First-principles data

| formula | space group | system | method | remark | result |
|---|---|---|---|---|---|
| orthorhombic LiC2N3 | No. 63 | - | LDA | - | E_form -0.20 eV/atom |
| monoclinic HfO2 | - | substitutional carbon impurity at the oxygen site complexed with a substitutional tungsten impurity at the hafnium site | PBE0 | some electrons of C_O–W_Hf(-4) may be the host's own; C_O–W_Hf can rearrange into a lower defect | (3−/4−) transition level above the valence band 6.03 eV |